DFT results

[r2SCAN+U] SrV2O4 (space group Pmmn): calculated energy gap = 1.1 eV
[r2SCAN] InLiO4Sn (space group No. 74): magnitude of C_Q(In) = 131 MHz, maximum indium nuclear quadrupole resonance (NQR) frequency = 20.3 MHz, electric field gradient V_zz at Sn = -6.46 ×10²¹ V/m², (V_xx − V_yy)/V_zz at the Sn site = 0.97
[optB88-vdW] AgGeS2Se (space group No. 12): formation energy from the elements = -0.2 eV/atom
[r2SCAN+rVV10] NbSe6Te2W3 (space group No. 6), Te_Se^{0} defect (site 3 of 6), 24-atom cell (remark: doubtful: the cells may differ in a second way, such as a distortion that only some of them made, so their differences needn't come from the stated change): mean density of states in a window of roughly ±0.4 eV centred on E_F = 0.265 states/eV per atom
[r2SCAN] Hf2TaBi (space group P4/mmm): small-sphere absorption in water over the 400–700 nm range = 12 μm²/μm³, small-sphere absorption in water over the 700–1350 nm range = 4.3 μm²/μm³
[PBEsol] GaGe2Ni9 (space group No. 139), I4/mmm order with 56% unlike pairs: cell volume per atom = 11 Å^3/atom
[PBEsol] HgMgS6Zn4 (space group No. 156), V_Zn^{0} defect (site 3 of 4), 36-atom cell, from the pure elements: formation energy = 4.0 eV
[r2SCAN] Ba3SrB24 (space group P4/mmm): perceptual lightness L* = 63, color coordinate a* = 0.00, color parameter b* = 1, chroma in the CIE L*a*b* colour space = 1
[r2SCAN+rVV10] C14H26N4O8S (space group P1): energy above the convex hull = 183 meV atom⁻¹, cohesive energy (E_coh) = 4.44 eV/atom, mass density = 1.47 g/cm3
[vdW-DF-cx] NbY4Zn6Zr (space group No. 12): cell volume per atom = 20 Å^3/atom
[r2SCAN] Ga2Mg3O4 (space group No. 166): magnetic moment per atom = 0.0 μB/atom
[HSE06] β-Ga2O3 (space group C2/m), C on O's site next to interstitial Li: binding energy E_b (positive means attraction) for C_O^{0} + Li_i^{+} → (C_O–Li_i)^{+} = 0.20 eV, binding energy E_b (positive means attraction) for C_O^{2-} + Li_i^{+} → (C_O–Li_i)^{-} = 1.21 eV
[r2SCAN+rVV10] Te8Y5 (space group No. 12): ρλ figure of merit along the worst transport axis = 94.7 ×10⁻¹⁶ Ω m²
[r2SCAN with HSE06 band edges] orthorhombic MgSiN2 (space group Pna21), Fe on Mg's site: spectral width of the emission at T = 300 K (e⁻ capture, initial q = +1) = 0.57 eV
[r2SCAN] CuO9S3 (space group No. 9): bulk elastic modulus = 36 GPa
[r2SCAN+rVV10] Se3Ta (space group No. 11): smallest selenium–selenium separation d_min = 2.57 Å, nearest-neighbour Ta–Se distance = 2.61 Å